Calculated properties

Within PBE0, scheelite-type WBaO4 (I41/a, tetragonal) (single point on the r2SCAN geometry) is found to have a calculated least direct gap of 7.16 eV. Within r2SCAN+D4, V2O5 (P321) is found to have a density of 2.41 g/cm³ and an energy above competing phases of 84 meV/atom. As measured, V2O5 (shcherbinaite, Pmmn) has a density of 3.36 g/cm³ (synthetic). Cu2TaScCa (I-4m2, tetragonal) was studied in optB88-vdW (remark: doubtful: it relaxed to a cell whose proportions differ from the given one's by over 8%), where its energy of formation equals 0.2 eV/atom. Al2NiGd (Cmcm, orthorhombic) was studied in r²SCAN, where its shear modulus equals 53.3 GPa, its Young's modulus equals 134 GPa, its Poisson ratio equals 0.26, its density equals 6.22 g/cm³, its hydrostatic bulk modulus equals 88.7 GPa and its universal anisotropy index equals 0.76. BaGa2As2 (P21/c) was studied in r2SCAN+rVV10, where its percent change of axes for 1 percent of volume (a) equals 0.43, its percent change of axes for 1 percent of volume (b) equals 0.40 and its percent change of axes for 1 percent of volume (c) equals 0.15. ZnSrOS (P63mc, hexagonal) was studied in r²SCAN, where its mean lattice thermal conductivity at 300 K equals 5.665 W/(m K), its lattice thermal conductivity across the c axis at 300 K equals 6.091 W/(m K), its lattice thermal conductivity along the c axis at 300 K equals 4.811 W/(m K) and its mean lattice thermal conductivity at 300 K with a single isotope of each element equals 5.767 W/(m K). HfAgCl6 (C2/m, monoclinic) was studied in r2SCAN+rVV10 shifted to the HSE06 gap, where its refractive index at 589 nm (at 50° from c) equals 1.78, its refractive index at 589 nm (at 6° from b) equals 2.03 and its refractive index at 589 nm (at 29° from a) equals 2.47. Na2TiB2O6 (C2/m, monoclinic) was studied in r²SCAN, where its quadrupole coupling size (Ti) equals 13.2 MHz, its highest NQR line (Ti) equals 2.82 MHz, its field gradient Vzz (B) equals 2.69 ×10²¹ V/m², its field gradient's asymmetry (B) equals 0.00, its quadrupole coupling size (B) equals 2.64 MHz and its highest NQR line (B) equals 1.32 MHz. TiCoCuS4 (Imma, orthorhombic) was studied in HSE, where its calculated least direct gap equals 0.14 eV, its calculated band gap with spin-orbit coupling equals 0.14 eV and its calculated least direct gap with spin-orbit coupling equals 0.14 eV. Within r2SCAN+U, Mn2Cu2O7 (Fdd2, orthorhombic) is found to have an energy above hull of 231 meV/atom and a density of 4.50 g/cm³. Within r²SCAN, In2TiMg (P4/mmm, tetragonal) is found to have a net moment of 0.0 μB/atom. B-type Sm2O3 was studied in r²SCAN, where its nearest neighbours (Sm–O) equals 2.25 Å. PtTl2IBr5 (I4mm, tetragonal) was studied in r²SCAN, where its energy of formation equals -0.8 eV/atom. hexagonal Co (10-10)/Sr2Ge (001) was studied in r2SCAN+rVV10, where its shortest distance across equals 2.49 Å and its interface dipole equals 2.52 eV. Holes in stibiocolumbite (NbSbO4) was studied in HSE06 with spin–orbit coupling, where its highest power factor over relaxation time (300 K) equals 11 ×10¹⁰ W/(m K² s), its highest power factor over relaxation time (600 K) equals 24 ×10¹⁰ W/(m K² s) and its highest power factor over relaxation time (900 K) equals 32 ×10¹⁰ W/(m K² s). Within r²SCAN, W11Cu21Se4S40 (P1, triclinic) is found to have a volume of 23 Å³/atom. BaOsO5 (Imm2) was studied in r2SCAN shifted to the HSE06 gap, where its calculated onset above band gap equals 0.12 eV, its onset of direct absorption at 10 per μm equals 3.87 eV, its direct absorption at 589 nm equals 0.00 per μm and its efficiency of an ideal solar cell 0.5 μm thick by direct absorption equals 5.2 %. Within EAM (force field), AlAuTa2 (I4/mmm, tetragonal) (remark: doubtful: it relaxed to a cell whose proportions differ from the given one's by over 8%; without LO-TO splitting) is found to have a top optical phonon of 256 cm-1. Within r2SCAN with spin–orbit coupling, SnCdNa2 (P63/mmc, hexagonal) (remark: The undoped crystal's own electrons and holes change the coefficient by 10 μV/K or more up to 10²⁰ per cm³ at 300 K, up to 10²⁰ at 600 K and up to 10²⁰ at 900 K, and the second set's often at heavier doping and lower temperature too. Those values, of which some even have their sign reversed, hang on the overlap, and on giving electrons and holes the same relaxation time. r2SCAN can close a real gap) is found to have a undoped Seebeck coefficient (a, 300 K) of 3 μV/K, a undoped Seebeck coefficient (a, 600 K) of 16 μV/K, a undoped Seebeck coefficient (a, 900 K) of 24 μV/K, a undoped Seebeck coefficient (c, 300 K) of -57 μV/K, a undoped Seebeck coefficient (c, 600 K) of -99 μV/K and a undoped Seebeck coefficient (c, 900 K) of -133 μV/K. Within r²SCAN, Pd7Tb3P4 (C2/m, monoclinic) is found to have a bulk modulus of 144 GPa. Within r²SCAN, Sc4AsTe3 (P63/mmc, hexagonal) is found to have a density of 5.46 g/cm³, an energy above competing phases of 3 meV/atom, a cohesive energy of 4.67 eV/atom and a states at Fermi level of 0.55 per eV per atom. BiPtSe (Pmn21, orthorhombic) (+0.75% shear deformation between [001] and [100]) was studied in WC, where its density of states within about 0.2 eV of the Fermi level equals 0.530 states/eV per atom. Electrons in PbO2 (Pnma, orthorhombic) was studied in r2SCAN with spin–orbit coupling (remark: The undoped crystal's own electrons and holes change the coefficient by 10 μV/K or more up to 10¹⁹ per cm³ at 300 K, up to 10¹⁹ at 600 K and up to 10²⁰ at 900 K, and the second set's often at heavier doping and lower temperature too. Those values hang on the overlap, and on giving electrons and holes the same relaxation time. r2SCAN can close a real gap), where its highest power factor over relaxation time (300 K) equals 0.87 ×10¹⁰ W/(m K² s) and its highest power factor over relaxation time (900 K) equals 5.4 ×10¹⁰ W/(m K² s). Within HISS, ZnSc2LaN (P4/mmm, tetragonal) is found to have a volume of 20 Å³/atom. the (110) Ru3TaSc2 surface (Cmmm, orthorhombic) (terminated by Sc over Ru and Sc and, on the other side, terminated by Ru over Ta) was studied in r²SCAN, where its mean surface energy equals 2.58 J/m² and its mean tensile surface stress averaged over directions equals 0.9 N/m. Within r2SCAN with HSE06 band edges, Al_Si in Ga2Si2O7 (P21/c, monoclinic) (at the allowed chemical potentials that minimize its formation energy) is found to have a formation energy with Fermi level at valence band top (charge 0) of 2.21 eV and a formation energy with Fermi level at valence band top (charge -1) of 3.83 eV. Within r²SCAN, MoVC2 (P63/mmc, hexagonal) is found to have a largest atomic moment of 0.63 μB, a magnetisation of 0.00 T, a size of the spin polarisation at Fermi level of 0.00 % and a lead of parallel spins over the best other order of -13 meV per magnetic atom. Within r²SCAN, Al3Sc2Tm3O12 garnet (remark: 4f moments left out) is found to have a net moment of 0.0 μB/atom. Within r²SCAN, IrRuBaB2 (I-4m2, tetragonal) is found to have a states at the Fermi level per eV per atom of its element (Ba 5d) of 0.79, a states at the Fermi level per eV per atom of its element (Ru 4d) of 0.69, a states at the Fermi level per eV per atom of its element (Ir 5d) of 0.34 and a states at the Fermi level per eV per atom of its element (B 2p) of 0.30. amorphous Sn18.7Zn13.2In7O61.1 was studied in r²SCAN (remark: a learned potential made the glass), where its static dielectric constant equals 14.331. Within r2SCAN+rVV10, InKS2 (C2/c, monoclinic) is found to have an elastic constant (C44) of 2.9 GPa, an elastic constant (C55) of 3.3 GPa, an elastic constant (C66) of 24.8 GPa, an elastic constant (C15) of -1.9 GPa, an elastic constant (C25) of -1.6 GPa and an elastic constant (C35) of -4.0 GPa. Cu2O (P21/m, monoclinic) was studied in r²SCAN, where its states at the Fermi level equals 0.014 per eV per atom.